compound; symmetry; case; theory; remark; result; experimental value
monoclinic CuAg₂Cs₃F₉; C2/m; -; r2SCAN+U; -; "ΔE_hull 19 meV/atom; volumetric mass density 5.65 g/cm³"; -
tetragonal Mo₂Nb₃Hf; P4/mmm; -; r2SCAN meta-GGA; -; "11 component of the elastic stiffness tensor in Voigt notation 314 GPa; 12 component of the elastic stiffness tensor in Voigt notation 112 GPa; 13 component of the elastic stiffness tensor in Voigt notation 121 GPa; 33 component of the elastic stiffness tensor in Voigt notation 279 GPa; 44 component of the elastic stiffness tensor in Voigt notation 31.3 GPa; 66 component of the elastic stiffness tensor in Voigt notation 25.5 GPa"; -
Cr(110) on TiAl-ended Ti3AlN(111) (antiperovskite structure); -; -; r2SCAN+rVV10; -; "separation work 4.62 J/m^2; work of adhesion (capped at twice the metal surface energy) 4.62 J/m^2; contact angle 61.6 °; metal–substrate distance 2.21 Å"; -
rhombohedral lanthanum manganite; -; -; r2SCAN+U; -; volumetric mass density 6.65 g/cm³; density 6.785 g/cm³ (trigonal R-3c, polycrystal, XRD Rietveld)
tetragonal NbTi₈NiBa₁₀O₃₀; I4/mmm; -; HSE06 hybrid DFT; -; calculated band gap 0.00 eV; -
SrBi2B4O10; P-1; holes; r2SCAN + SOC; -; "absolute Seebeck coefficient S(T = 900 K) at doping level N = 1e+18 cm⁻³ 767 μV K⁻¹; absolute Seebeck coefficient S(T = 900 K) at doping level N = 1e+19 cm⁻³ 568 μV K⁻¹; absolute Seebeck coefficient S(T = 900 K) at doping level N = 1e+20 cm⁻³ 370 μV K⁻¹; absolute Seebeck coefficient S(T = 900 K) at doping level N = 1e+21 cm⁻³ 169 μV K⁻¹"; -
hexagonal Au₂Nb; P6/mmm; -4.5% biaxial strain in the (11-20) plane; vdW-DF3-opt2; -; calculated band gap 0.00 eV; -
ferroelectric LiTaO3; R3c; neutral Li vacancy, Li-rich; r2SCAN meta-GGA; -; "ΔEf without atomic relaxation 5.88 eV; total moment difference (final − initial) 1 Bohr magnetons"; -
AsS2; P-1; (010) surface, ending in S over S and As; r2SCAN+rVV10; -; mean in-plane tensile surface stress 0.0 N/m; -
trigonal Al₃InN₃As; P3m1; -; HSE06 hybrid DFT; -; calculated band gap 0.00 eV; -
hexagonal AlGaLa; P-6m2; -; r2SCAN meta-GGA; -; "average Bader volume per La atom 24.7 Å3; average Bader volume per Ga atom 31.9 Å3; average Bader volume per Al atom 17.5 Å3"; -
orthorhombic WRb₃F₈; Cmc2₁; -; r2SCAN+U shifted to the HSE06 gap; -; "calculated excess of the optical onset over the energy gap 1.56 eV; direct absorption onset at α = 10 μm⁻¹ 6.19 eV; α_dir(589 nm) 0.28 per μm; ideal solar conversion efficiency of a 0.5 micron thick PV cell without phonon-assisted absorption 0.6 %"; -
CaIn2Ga2; P-3m1; -; OFR2; -; formation enthalpy -0.26 eV atom⁻¹; -
TaMo2Cr; P4mm; -; r2SCAN meta-GGA; -; "Ta 5d projected DOS at the Fermi level (states/eV per Ta atom) 0.24; Mo 4d projected DOS at the Fermi level (states/eV per Mo atom) 0.31; Cr 3d projected DOS at the Fermi level (states/eV per Cr atom) 0.61"; -
hexagonal EuK₃Ge₂O₇; P6₃/mmc; -; r2SCAN meta-GGA; -; "minimum Ge–O interatomic distance 1.74 Å; minimum Eu–O interatomic distance 2.29 Å; minimum K–O interatomic distance 2.93 Å"; -
triclinic Ba₂As₆O₁₁; P1; -; r2SCAN meta-GGA; -; largest ωLO among the polar modes 852 1/cm; -
Sr2TaNbF14; Pm; +1.5% biaxial strain in the (001) plane; r2SCAN meta-GGA; -; mean atomic volume 13.3 Å^3/atom; -
triclinic TiAuF₆; P-1; -; r2SCAN+U+rVV10 and HSE06; -; static dielectric constant ε0 9.4; -
tetragonal ZnLi₂GeSe₄; I-4; -; r2SCAN meta-GGA; -; formation enthalpy -0.91 eV atom⁻¹; -
tetragonal Cu₄Zr₆TiSc; I4mm; +2.4% biaxial strain in the (001) plane; r2SCAN meta-GGA; -; minimum optical phonon frequency ω_min at the Γ point (imaginary modes negative) 64.87 1/cm; -
tetragonal NpMnLiO₆; P4₂nm; -; r2SCAN meta-GGA; -; electron effective mass in the ab plane 38 m0; -
rhombohedral Tl₄Ho₃; R-3; -; r2SCAN meta-GGA; -; mean atomic volume 26.3 Å^3/atom; -
kermesite (Sb2OS2); P-1; N on S's site, site 2i at 0.49 0.31 0.2, in the growth that favours it most; r2SCAN+rVV10 with HSE06 band edges; further charges may be stable; defect formation energy at mid-gap 2.30 eV; -
hexagonal Sn₅Rh₆B₂; P-62m; free carriers (electrons); HSE06 + SOC; -; "absolute Seebeck coefficient S(T = 300 K) at doping level N = 1e+18 cm⁻³ 5 μV K⁻¹; absolute Seebeck coefficient S(T = 300 K) at doping level N = 1e+19 cm⁻³ 5 μV K⁻¹; absolute Seebeck coefficient S(T = 300 K) at doping level N = 1e+20 cm⁻³ 4 μV K⁻¹; absolute Seebeck coefficient S(T = 300 K) at doping level N = 1e+21 cm⁻³ -1 μV K⁻¹"; -
tetragonal AuCsCl₃ perovskite; I4/mmm; -; r2SCAN + SOC; The undoped crystal's own electrons and holes change the coefficient by 10 μV/K or more up to 10¹⁸ per cm³ at 600 K and up to 10¹⁹ at 900 K, and the second set's often at heavier doping and lower temperature too. Those values, of which some even have their sign reversed, hang on the gap, and on giving electrons and holes the same relaxation time. r2SCAN usually makes a gap too narrow. HSE06 gives these bands a gap of 0.94 eV; "Seebeck coefficient Sa of the undoped material at 300 K -117 μV K⁻¹; Seebeck coefficient Sa of the undoped material at 600 K -76 μV K⁻¹; Seebeck coefficient Sa of the undoped material at 900 K -58 μV K⁻¹; Seebeck tensor component Scc at 300 K without doping 1053 μV K⁻¹; Seebeck tensor component Scc at 600 K without doping 627 μV K⁻¹; Seebeck tensor component Scc at 900 K without doping 473 μV K⁻¹"; -
tetragonal W₂V₅Ti; I4/mmm; scandium dopant on a titanium site, 1 in 4; HSE06 hybrid DFT; doubtful: it includes the strain energy of another functional's geometry; ΔE_sub 1.17 eV; -
Co3Ga2; P4/mmm; (110) surface, 4.0 Å film; DFT (PBEsol); -; "mean nearest-neighbor separation 2.408 Å; film thickness t from the outermost nuclear positions 2.666 Å; smallest interatomic separation 2.299 Å"; -
(100)-oriented tetragonal Ti₄N₃ surface; I4/mmm; 6.3 Å film; DFT (PBEsol); -; γ_surf 1.70 J/m^2; -
(110)-oriented tetragonal GaFe₂B₂ surface; I4₁/amd; -; r2SCAN meta-GGA; -; vacuum work function 4.58 eV; -
orthorhombic NiAg₂F₅; Pbam; -; HSE06 hybrid DFT; -; calculated band gap in one spin channel 4.38 eV; -
(001)-oriented tetragonal YTe₂ surface; P4/nmm; terminated by Te over Y; r2SCAN+rVV10; -; γ_surf 0.58 J/m^2; -
CuGa2AsTe2; I-4m2; -; r2SCAN+rVV10; -; "κ_lat along the a axis at 300 K from the phonon Boltzmann equation in r2SCAN 15.96 W/(m·K); lattice thermal conductivity along the b axis at 300 K (BTE, r2SCAN) 15.96 W/(m·K); phonon thermal conductivity along the c axis at 300 K from r2SCAN Boltzmann transport calculations 9.85 W/(m·K); phonon mean free path at 50% cumulative lattice thermal conductivity at 300 K (BTE, r2SCAN) 112.6 nm; isotope-pure κph at T = 300 K, averaged over directions (BTE, r2SCAN) 14.32 W/(m·K); relative weight of four-phonon processes in the scattering of heat-conducting phonons at 300 K (r2SCAN Boltzmann transport) 14.1 %"; -